Computed values

## TiPtSe$_2$Te$_2$ (Cm, No. 8)
r2SCAN+D3(BJ) results
volume of the conventional unit cell (12 atoms): 288.7 Å³